According to DFT (r2SCAN), RhAuSn2 in P-3m1 has a conventional cell volume of 82.59 Å³ and a number of atoms in the cell of 4.
At the hybrid DFT (HSE06) level, rhombohedral KNaSr2Br6 in No. 146 shows a conventional cell volume (hexagonal axes) of 1113 Å³, a number of formula units Z of 3 and a volume per atom of 37.08 Å³.
At the r2SCAN+rVV10 level, trigonal LiCdScBr6 in No. 163 shows a conventional cell volume of 488.2 Å³ and a number of atoms in the cell of 18.
According to DFT (r2SCAN), tetragonal Sc2In3 in No. 83 has a conventional cell volume of 225.9 Å³ and a number of atoms in the cell of 10.
At the SevenNet-0 (machine-learned potential) level, monoclinic ordered ZnSe0.4Te0.6 in No. 8 shows a conventional cell volume of 541.8 Å³, a number of atoms in the cell of 20 and a volume per atom of 27.09 Å³.
According to DFT (PBE), tetragonal yttrium orthoniobate in No. 109 has a conventional cell volume (Z = 4) of 322.8 Å³.
According to HSE06+D3, C8H10BrNO in P-1 has a conventional cell volume of 411.7 Å³, a number of atoms in the cell of 42 and a volume per atom of 9.801 Å³.
According to DFT (PBE), Ba3Ca2Sb3 in P63/mcm has a conventional cell volume (Z = 2) of 608.5 Å³ and a volume per atom of 38.03 Å³.